DFT results

Task: estimate the r²SCAN result for rhombohedral Ca3Ni8Ag (space group R3m).
Answer: magnetic moment per atom 0.21 μB per atom